Calculated properties

PBE+U gives Y2FeCoO6 [P21/c] a unit cell volume of 220.0 Å³, a number of atoms in the cell of 20 and a volume per atom of 11.00 Å³.
r2SCAN+rVV10 predicts that tetragonal Ca$_{2}$Y$_{2}$As$_{2}$SeS [I4/mmm, #139] has a cell volume V of 389.9 Å³, a number of formula units Z of 2 and a volume per atom of 24.37 Å³.
GGA-PBEsol gives rhombohedral Ce$_{2}$SnPbO$_{6}$ [R3, #146] a volume of the unit cell (hexagonal axes, 30 atoms) of 486.2 Å³.
r²SCAN gives tetragonal AgBiF$_{4}$ [P4/mmm, #123] a cell volume V of 91.03 Å³ and a number of formula units Z of 1.
PET-OMat-S (machine-learned potential) predicts that tetragonal LuMn$_{2}$Sn$_{2}$ [I4/mmm, #139] (remark: not the ground state) has a volume of the unit cell (10 atoms) of 203.1 Å³ and a volume per atom of 20.31 Å³.
GGA-PBEsol predicts that monoclinic Ca$_{2}$CoPt$_{3}$ [C2/m, #12] has a cell volume of 208.3 Å³, a number of formula units Z of 2 and a volume per atom of 17.35 Å³.
GGA-PBEsol gives tetragonal LuFeC$_{2}$ [P4/nmm, #129] a cell volume V of 84.75 Å³ and a number of atoms in the cell of 8.
r²SCAN predicts that CsCl-type magnesium oxide has a cell volume V (2 atoms) of 18.12 Å³.
optB86b-vdW predicts that Lu2AsBi [R-3m] has a cell volume (hexagonal axes) of 309.6 Å³ and a number of formula units Z of 3.
r2SCAN+rVV10 gives monoclinic CsW(O$_{2}$)F$_{5}$ [C2, #5] a unit-cell volume of 301.7 Å³, a number of formula units Z of 2 and a volume per atom of 16.76 Å³.
r2SCAN-L predicts that rhombohedral NaAlSe$_{2}$ [R3m, #160] has a unit cell volume (hexagonal axes, 12 atoms) of 253.9 Å³.
r2SCAN+D4 gives hexagonal TiSbI$_{3}$Br$_{4}$ [P6$_{3}$mc, #186] a cell volume of 741.2 Å³ and a number of formula units Z of 2.
MACE-MPA-0 (machine-learned potential) predicts that rhombohedral In$_{3}$AlP$_{4}$ [R3m, #160] has a cell volume V (hexagonal axes, 24 atoms) of 601.6 Å³.
r2SCAN+rVV10 gives Dy2ZrS5 [Pnma] a unit-cell volume (32 atoms) of 641.3 Å³.
r2SCAN+rVV10 gives TlLaSnCl6 [P-31c] a unit cell volume of 602.6 Å³ and a number of formula units Z of 2.
HSE06 gives orthorhombic MgCdS$_{2}$ [Pmn2$_{1}$, #31] a volume of the conventional unit cell of 192.4 Å³ and a number of atoms in the cell of 8.
r²SCAN predicts that cubic Ga$_{4}$C [P$\bar{4}$3m, #215] has a conventional cell volume of 79.30 Å³ and a number of formula units Z of 1.
r2SCAN+U predicts that monoclinic Tl$_{2}$MnPdCl$_{6}$ [C2, #5] has a conventional cell volume of 988.4 Å³ and a number of formula units Z of 4.
HSEsol predicts that zinc-blende magnesium telluride has a unit cell volume of 265.3 Å³ and a number of atoms in the cell of 8.
r2SCAN+rVV10 predicts that trigonal Mn$_{2}$NiO$_{8}$ [P$\bar{3}$, #147] has a unit cell volume (11 atoms) of 140.3 Å³.
r²SCAN gives cubic Zr$_{2}$RuCu [Fm$\bar{3}$m, #225] a volume of the conventional unit cell (16 atoms) of 277.9 Å³.
r2SCAN+rVV10 predicts that triclinic C$_{12}$H$_{9}$BrN$_{2}$O [P$\bar{1}$, #2] has a conventional cell volume (50 atoms) of 514.0 Å³.
GGA-PBEsol gives monoclinic HfSi$_{5}$C$_{3}$Ge$_{3}$ [Pm, #6] a cell volume V of 182.1 Å³, a number of formula units Z of 1 and a volume per atom of 15.18 Å³.
HSE06 predicts that orthorhombic ScHfNO$_{2}$ [I2$_{1}$2$_{1}$2$_{1}$, #24] has a unit-cell volume (20 atoms) of 242.8 Å³.
GGA-PBEsol gives hexagonal Hf$_{2}$ZrMo$_{3}$N$_{6}$ [P$\bar{6}$2m, #189] a volume of the conventional unit cell of 129.3 Å³, a number of atoms in the cell of 12 and a volume per atom of 10.77 Å³.
GGA-PBEsol predicts that TaNbC2 [Pmmn] has a cell volume of 87.90 Å³, a number of formula units Z of 2 and a volume per atom of 10.99 Å³.
r2SCAN+rVV10 predicts that orthorhombic Ga(NH$_{3}$)F$_{3}$ [Aem2, #39] has a unit-cell volume of 281.3 Å³, a number of atoms in the cell of 32 and a volume per atom of 8.790 Å³.
r²SCAN predicts that orthorhombic Mg$_{3}$NiPt$_{2}$ [Cmmm, #65] has a volume of the conventional unit cell of 179.3 Å³ and a number of formula units Z of 2.
r²SCAN gives Mg2GeO4 [Fd-3m] a unit cell volume of 561.1 Å³ and a number of atoms in the cell of 56.
GGA-PBEsol predicts that SbAlO3 [Pm-3m] has a unit cell volume (Z = 1) of 51.48 Å³.
r2SCAN+rVV10 gives aluminium trichloride [No. 12] a unit-cell volume (16 atoms) of 448.3 Å³ and a volume per atom of 28.02 Å³.
r2SCAN+rVV10 gives hexagonal RbI (rubidium iodide) [P6$_{3}$/mmc, #194] a cell volume V (4 atoms) of 244.7 Å³ and a volume per atom of 61.17 Å³.